Calculated properties

r2SCAN+rVV10 gives the (0001) surface plane of ScOBr (space group R-3m, #166) a surface IP of 7.2 eV.
DFT-r2SCAN predicts that the (110) surface plane of tetragonal CdCu2GeSe4 (terminated by Se over 2 Cu, from the bulk band edges) has a surface IP of 5.6 eV.
DFT-PBEsol gives the (010) surface of ScGa2N3 (space group Cmc21) (8.6 Å film) a surface IP of 5.4 eV.
DFT-HSE06 predicts that the (103) surface of Ag2CdSnS4 (space group I-42m) (ending in S over Sn, from the bulk band edges) has a surface IP of 6.2 eV.
DFT-HSE06 predicts that the (110) surface plane of GaZn2AgO4 (space group I-42m, #121) (terminated by AgGaO2 over O, from the bulk band edges) has a surface IP of 6.4 eV.
DFT-HSE06 predicts that the (0001) surface of PbBi4Te7 (space group P-3m1) (ending in Te over Bi, Te and Bi, from the bulk band edges) has a surface IP of 5.3 eV.
DFT-HSE06 gives the (101) surface plane of Ca11Si4O18S (space group I4/mmm, #139) (terminated by CaS over Ca, from the bulk band edges) a surface IP of 5.3 eV.
DFT-HSE06 gives the (10-12) surface of BiRuSbO6 (space group P-31c) (ending in 2 O over 2 O and RuSb, from the bulk band edges) a surface IP of 6.0 eV.
DFT-HSE06 predicts that the (001) surface plane of GaInMgTe4 (space group I-4, #82) (terminated by a half-occupied layer of In over 2 Te, from the bulk band edges) has a surface IP of 5.4 eV.
DFT-HSE06 predicts that the (10-14) surface plane of In2MgN2 (space group R-3m, #166) (terminated by In over N, from the bulk band edges) has a surface IP of 4.2 eV.
r2SCAN+rVV10 gives the (11-20) surface plane of ordered Mg0.8Zn0.2Se (space group R3m, #160) a surface IP of 6.2 eV.
DFT-r2SCAN gives the (112) surface of In2AsP (space group P-4m2) a surface IP of 5.2 eV.
r2SCAN+rVV10 predicts that the (111) surface of Ag2CuVTe4 (space group P-42m) (ending in V over Te, from the bulk band edges) has a surface IP of 4.6 eV.
DFT-r2SCAN gives the (10-10) surface plane of GaSrAsO (space group P63mc, #186) a surface IP of 4.2 eV.
DFT-HSE06 gives the (010) surface plane of CaTe2O5 (space group P21/c, #14) (terminated by O (out of TeO) over Ca, Te, Te (out of TeO) and O, from the bulk band edges) a surface IP of 6.7 eV.
HSE06+D3(BJ) predicts that a 2D form of CdPbBr2I2 (space group C2/m, #12) (4-layer slab) has a surface IP of 7.0 eV.
DFT-HSE06 gives the (010) surface of Rb4P21I (space group Cmcm) (ending in half a plane of Rb over P, from the bulk band edges) a surface IP of 4.5 eV.
DFT-r2SCAN predicts that the (0001) surface plane of 2H-MoSe2 has a surface IP of 5.4 eV.
DFT-HSE06 predicts that the (010) surface of LuRu3O9 (space group P21/m) (ending in 0.5 O (out of LuO3) over 2 O, from the bulk band edges) has a surface IP of 6.9 eV.
DFT-r2SCAN predicts that the (010) surface of La6CrGe2S14 (space group P1) (ending in S over S and La, from the bulk band edges) has a surface IP of 4.5 eV.
DFT-r2SCAN predicts that the (10-10) surface plane of MnLa4OS6 (space group P63mc, #186) (terminated by a half-occupied layer of Mn over S, from the bulk band edges) has a surface IP of 5.6 eV.
DFT-HSE06 predicts that the (100) surface plane of skutterudite Ru4CeP12 (terminated by CeP4 over 4 P, from the bulk band edges) has a surface IP of 4.8 eV.
HSE12s predicts that a 2D form of CdBr2 (space group R-3m, #166) (1 layer thick) has a surface IP of 8.2 eV.
OFR2 predicts that the (001) surface plane of Ta2ZnO6 (space group P42/mnm, #136) (t_film = 9.2 Å) has a surface IP of 7.6 eV.